Task: estimate the r²SCAN result for AlIr₃Sc₂Zr₄ in P4/mbm.
Answer: highest vibration at Γ, without the longitudinal shift 408 cm⁻¹, lowest optical vibration 45 cm⁻¹ and frequency of Sc in step with its own copies 161 cm⁻¹